Calculated properties

Task: estimate the DFT (r2SCAN) result for KTl2InBr4 [P2/m].
Answer: cell volume 294.5 Å³, number of atoms in the cell 8 and volume per atom 36.81 Å³